Calculated properties

Within r²SCAN, intermetallic BaSr2Cu2 (space group P4/mbm) is found to have a convex hull distance ΔE_hull of 102 meV/atom, an atomisation energy per atom of 2.64 eV atom⁻¹, an electronic DOS g(EF) of 0.58 per eV per atom, a bare Sommerfeld coefficient of 6.80 mJ/(mol K²) and a density of 4.41 g/cm3.